Calculated properties

Crystal & Space group & System & Functional & Remark & Result \\
\hline
Ca3BBiO3 & P63/mmc & - & DFT (r2SCAN) & - & calculated density 4.330 g/cm^3; mean nearest-neighbour distance 2.006 Å; lattice parameter along the a axis 5.150 Å; cell parameter along the c axis 12.96 Å; mean distance d$_{avg}$ of the 8 nearest atoms from the Bi site 3.307 Å \\
monoclinic Ag$_2$In$_2$SSe$_3$(001) surface & C2 & Ag-terminated, with Se beneath, from the bulk band edges & hybrid DFT (HSE06) & - & surface ionisation energy 5.98 eV \\
SrV6O11 & P21/m & - & r²SCAN+U & - & linear pressure coefficient of E$_g$ -14.0 meV/GPa; calculated band-gap deformation potential dE_g/d ln V 2.72 eV; calculated dE_g^dir/d ln V 2.72 eV; d(log moment)/d(log volume) 0.27; B 194 GPa \\
amorphous Al$_{0.8}$Mg$_{0.14}$Sr$_{0.06}$O$_{1.4}$ & - & - & r²SCAN+rVV10 & a learned potential made the glass & electronic contribution to the dielectric constant 2.80; ε$_s$ 9.87 \\
hexagonal AuPt$_5$ & P$\bar{6}$2m & - & DFT-PBEsol & - & E$_f$ 0.10 eV atom⁻¹ \\
tetragonal CdZnTe$_2$ (112) [zincblende (110)]/monoclinic Cu$_2$SiS$_3$ (010) & - & - & r²SCAN+rVV10 & - & work of separation 0.28 J m⁻²; minimum distance across the interface d$_{min}$ 2.42 Å; interface dipole -0.27 eV \\
Y2TaCo2 & Immm & - & DFT (r2SCAN) & - & d(log moment)/d(log volume) 6.97; B 96.6 GPa \\
amorphous Co85Hf15 & - & - & DFT (r2SCAN) & a learned potential made the glass & mass density (ρ) 10.3 g/cm^3 \\
Ca4Al3GaAs4O4 & P1 & - & MACE-MPA-0 (machine-learned potential) & - & E$_f$ -1.75 eV atom⁻¹ \\
cubic PoRa & Fm$\bar{3}$m & - & hybrid DFT (HSE06) & - & calculated band gap 2.14 eV \\
orthorhombic Br$_3$InMn & Pnma & - & r²SCAN+U+rVV10 & - & bulk modulus B$_0$ 22 GPa \\
monoclinic MoTe$_2$ (001)/orthorhombic Zr$_2$Se (010) & - & - & r²SCAN+rVV10 & - & work of separation 1.61 J m⁻²; minimum distance across the interface d$_{min}$ 2.90 Å; contact potential 0.98 eV \\
tetragonal IrLaNSi & P4/nmm & - & DFT (r2SCAN) & - & λ at the reflectance dip 570 nm; dip reflectance 29 % \\
monoclinic Ag$_2$Ga$_2$SeTe$_3$(110) surface & C2 & Se-terminated, with Ga beneath, from the bulk band edges & r²SCAN+rVV10 & - & E$_{vac}$ − E$_{CBM}$ 4.60 eV \\
Fe3PaO8 & Cm & - & r²SCAN+U & - & calculated density 6.22 g/cm^3; formation energy with respect to competing phases 171 meV/atom; DOS(E$_F$) 0.12 per eV per atom \\
trigonal Au$_2$Ge$_2$MgSr & P$\bar{3}$m1 & - & DFT (r2SCAN) & - & λ at the reflectance dip 510 nm; dip reflectance 37 % \\
1L Bi$_2$Se$_3$/Au (110) interface & - & - & r²SCAN+rVV10 & - & work of adhesion W$_{adh}$ for rigid separation 0.803 J m⁻²; interfacial separation d$_{int}$ 2.348 Å; work function Φ of the contact 5.016 eV; shift of the vacuum level caused by the 2D overlayer -0.338 eV \\
trigonal HfSe$_2$ (0001)/rhombohedral BaTiF$_6$ (11$\bar{2}$0) & - & - & r²SCAN+rVV10 with HSE06 band edges & - & valence-band edge of HfSe$_2$ above that of BaTiF$_6$ 4.90 eV; conduction-band edge of HfSe$_2$ above that of BaTiF$_6$ -0.743 eV \\
cubic BAs (110)/rhombohedral TeO$_3$ (01$\bar{1}$2) & - & - & r²SCAN+rVV10 & - & work of separation 2.75 J m⁻²; minimum distance across the interface d$_{min}$ 1.40 Å; interface dipole -2.96 eV \\
trigonal S$_5$SeSn$_2$Zr & P3m1 & (0001) in-plane biaxial strain of -1.6% & SCAN+rVV10 & - & ⟨σ$_∥$⟩ (tension positive) -2.766 GPa \\
tetragonal AuNa$_2$ & I4/mcm & - & DFT (r2SCAN) & - & L* 90; CIELAB a* (+ red, − green) 0.00; b* value 10; C* value in CIELAB color space 10 \\
monoclinic NiSr$_7$ & C2/c & - & DFT (r2SCAN) & - & shear modulus G 8.0 GPa; modulus of elasticity 20.0 GPa; transverse contraction ratio 0.25; calculated density 2.81 g/cm^3; B 13.1 GPa; universal elastic anisotropy (A$_U$) 0.43 \\
tetragonal CuPdSn$_2$Y & I$\bar{4}$m2 & - & DFT (r2SCAN) & - & Y 4d partial density of states at the Fermi level per eV per Y atom 0.61; Pd 4d partial density of states at the Fermi level per eV per Pd atom 0.20; Cu 3d partial density of states at the Fermi level per eV per Cu atom 0.10; Sn 5s partial density of states at the Fermi level per eV per Sn atom 0.043; Sn 5p partial density of states at the Fermi level per eV per Sn atom 0.29 \\
YPt2Zn9 & I41/amd & (310) surface & DFT (r2SCAN) & - & E$_{surf}$ 1.20 J m⁻² \\